Simulation summary

crystal  symmetry  theory  remark  bulk over shear modulus  longitudinal sound speed [km/s]  transverse sound speed [km/s]  mean sound speed [km/s]  Debye temperature [K]  minimum lattice thermal conductivity [W/(m K)]
hexagonal CaNi2Al  P63/mmc, No. 194  r²SCAN  metallic, and in good metals electrons carry most of the heat  2.05  5.19  2.82  3.15  357  0.88
trigonal AgWAsO6  P-31c, No. 163  r²SCAN  -  3.22  4.29  2.01  2.26  290  0.85
orthorhombic NbCoRh  Cmcm, No. 63  r²SCAN  metallic, and in good metals electrons carry most of the heat  2.57  5.61  2.84  3.18  394  1.1
SrCaCuGe3  Fmmm  r²SCAN  metallic, and in good metals electrons carry most of the heat  1.34  4.94  3.02  3.34  351  0.76
monoclinic CuAlSeS  Cc, No. 9  r²SCAN  -  2.29  5.47  2.88  3.22  353  0.85
cubic perovskite RbPbF3  -  r²SCAN  -  2.85  3.56  1.74  1.95  207  0.50
rhombohedral Zr2V3Co  R-3m, No. 166  r²SCAN  metallic, and in good metals electrons carry most of the heat  2.90  5.88  2.86  3.21  381  1.0